First-principles data

## Li2PtH6 [Fm-3m], self-trapped hole
DFT-r2SCAN results
polaron self-trapping energy: 0.90 eV
trap level above the valence band edge: 3.64 eV
lattice distortion energy: 2.68 eV
migration barrier: 0.53 eV

## YF3 [P63/m, no. 176], point defect Zr_Y
DFT-HSE06 results
donor level (0/+1) above Ev: 7.54 eV
donor level (0/+1) below Ec: 2.89 eV
acceptor level (−1/0) above Ev: 9.25 eV
acceptor level (−1/0) below Ec: 1.18 eV
double acceptor level (−2/−1) above Ev: 9.60 eV
double acceptor level (−2/−1) below Ec: 0.83 eV

## LaYAgZn [F-43m, no. 216]
DFT-HSE06 results
K0: 56 GPa

## K2CuFe(CN)6 [C2/m, no. 12]
r2SCAN shifted to the HSE06 gap results
n∞: 1.76
high-frequency relative permittivity: 3.11
589 nm refractive index: 1.81
Δn(λ → ∞): 0.104
refractive-index anisotropy at 589 nm: 0.139
constringence: 18

## BiCr4Se8 [R-3m, no. 166]
DFT-r2SCAN results
nearest-neighbour bond length d(Cr–Se): 2.53 angstrom
nearest-neighbour bond length d(Bi–Se): 2.89 angstrom

## YZrCu4 [P4/mmm, no. 123]
DFT-r2SCAN results
Bader volume averaged over Y sites: 15.2 Å³
Bader volume averaged over Zr sites: 14.7 Å³
Bader volume averaged over Cu sites: 17.0 Å³

## GdCl3 [P63/m, no. 176]
DFT-r2SCAN results
magnetic polarization J: 0.83 T
lab value: saturation magnetisation 0.845 T (maximum (low-temperature limit) value)

## Mg2TaPt9 [P4/mmm]
DFT-r2SCAN results
EFG Vzz (Mg): 0.12 ×10²¹ V/m²
EFG asymmetry (Mg): 0.00
modulus of the magnesium nuclear quadrupole coupling e²Qq/h: 0.587 MHz
highest NQR transition frequency for Mg: 0.176 MHz
EFG Vzz (Ta): -3.14 ×10²¹ V/m²
EFG asymmetry (Ta): 0.00

## Hf3Fe3GaGe2 [P-62m, no. 189]
DFT-r2SCAN results
enthalpy of formation: -0.49 eV atom⁻¹

## rutile SnO2, interstitial Cu (Cu_i) diffusion, 1+ charge state
DFT-r2SCAN results
barrier to migration in the [0 0 1] direction: 0.07 eV
upper bound on the 3D migration barrier: 1.44 eV

## CaMnF6 [R-3], -4.5% uniaxial strain along [0001], other dimensions held
DFT-PBEsol results
largest local magnetic moment (spin contribution): 2.477 μ_B
ΔE vs. the undeformed cell: 3.903 meV per atom
applied uniaxial stress (σ > 0 for tension): -1.897 GPa

## CaCmV2O6 [Pc, no. 7]
r2SCAN+U results
m*_DOS (electrons): 2.5 mₑ
effective conduction band density of states (300 K): 9.7e+19 cm^-3
spacing of the two lowest conduction bands in the spin channel of the CBM: 0.00 eV
energy of the opposite-spin conduction band minimum above the CBM: 0.66 eV
hole effective mass mp*: 4.2 mₑ
hole DOS effective mass: 5.5 mₑ

## LiIrF6 [R-3]
DFT-r2SCAN results
K0: 21 GPa

## LiMgCoB6 [Pmma], spin-orbit: if heavy
DFT-r2SCAN results
logarithmic average phonon frequency ω_log in r2SCAN, including any spin-orbit correction: 44.9 meV
London magnetic penetration depth of the defect-free crystal (r2SCAN plus any SOC correction): 78 nm
coherence length ξ of the defect-free superconductor from r2SCAN, with any correction for spin-orbit interaction: 254 nm
r2SCAN pairing gap variation over the Fermi surface, with spin-orbit correction if any: 49 %
λep⟨(ħω)²⟩ in r²SCAN, including any correction for spin–orbit coupling: 1504 meV²

## LiGdCl4 [I41/a, no. 88]
DFT-r2SCAN results
magnetic moment: 1.17 Bohr magnetons per atom

## Mg3NiO4 [Pm-3m]
r2SCAN+U results
specific heat at constant volume at 298 K: 0.768 J/(g K)

## ZrFeCoGe2 [I-4m2, no. 119]
DFT-r2SCAN results
intraband plasma frequency: 2.83 eV
root mean square (RMS) electron velocity on the Fermi surface: 3.33 ×10⁵ m/s
product of resistivity and mean free path: 21.9 ×10⁻¹⁶ Ω m²
minimum unscreened plasma frequency: 2.71 eV
maximum plasma frequency: 3.05 eV
ρ0λ along the best axis: 21.6 ×10⁻¹⁶ Ω m²

## RbPaTe2Cl [P21/m]
r2SCAN+rVV10 results
Bader volume averaged over Rb sites: 29.3 Å³
Bader volume averaged over Pa sites: 22.9 Å³
Bader volume averaged over Te sites: 49.8 Å³
Bader volume averaged over Cl sites: 37.0 Å³

## CaMgAg4 [F-43m, no. 216]
DFT (LDA) results
density of states within about 0.2 eV of the Fermi energy: 0.533 states/eV per atom

## Rb3Bi2ScSe6 [C2/m, no. 12]
r2SCAN+rVV10 results
V/N: 30.1 Å^3/atom

## ScPd3 (111)/TeO3 (0001) stack
r2SCAN+rVV10 results
remark: this method failed a lab check: work of separation
ideal work of separation: 4.03 J m⁻²

## monolayer MoTe2 on PtTe2
r2SCAN+rVV10 results
unrelaxed work of adhesion: 0.279 J m⁻²
interfacial spacing: 3.71 angstrom
WF of the contact: 4.39 eV
E_vac(with sheet) − E_vac(without sheet): -0.102 eV

## Sr2Ir4InGe3 [P-4m2, no. 115]
DFT-PBEsol results
enthalpy of formation: -0.52 eV atom⁻¹

## Cu3GaSe4 [I-42m, no. 121]
DFT-r2SCAN results
V/N: 21.0 Å^3/atom

## B1 LiH, point defect Pm_Li
r2SCAN with HSE06 band edges results
zero-phonon transition energy for hole capture by the q = +1 defect: 2.58 eV
Franck–Condon shift for hole capture at charge +1: 0.75 eV
average phonon energy for hole capture in charge state +1: 123 meV
classical hole capture barrier from the configuration coordinate diagram (initial charge +1): 1.10 eV
luminescence band maximum for radiative capture of a hole by the defect with charge +1: 1.82 eV
emission FWHM at 300 K for hole capture in charge state +1: 0.72 eV

## Pd3Pt4In [C2/m, no. 12]
DFT-r2SCAN results
DOS at EF: 1.09 per eV per atom

## Cu3Ti2Nb2O12 [C2/m, no. 12]
DFT-r2SCAN results
elastic modulus c46: 0.1 GPa

## amorphous As13Te56S31
r2SCAN+rVV10 results
remark: a learned potential made the glass; this method failed its lab check; its conductivities tend to be low
κAF at 100 K: 0.130 W/(m K)
κAF at 150 K: 0.136 W/(m K)
κAF at 200 K: 0.138 W/(m K)
κAF at 250 K: 0.139 W/(m K)
κAF at 400 K: 0.141 W/(m K)
κAF at 500 K: 0.141 W/(m K)

## ordered Cs3AuI1.5Br0.5 [C2/m, no. 12]
r2SCAN+rVV10 results
computed E_gap: 3.63 eV

## GdPdBi [F-43m, no. 216]
r2SCAN+rVV10 results
G-modulus: 42.1 GPa
Young's modulus E: 109 GPa
ν: 0.29
mass density: 10.5 g/cm3
B: 88.4 GPa
universal anisotropy index A^U: 0.00
lab value: Young's modulus 102 GPa (half-Heusler, polycrystal, PEM)

## Cu (110)/HfS3 (001) stack
r2SCAN+rVV10 results
remark: this method failed a lab check: work of separation
ideal work of separation: 1.60 J m⁻²

## RbScSiO4 [I-4, no. 82], (120) surface plane
DFT-r2SCAN results
surface energy σ: 1.04 J m⁻²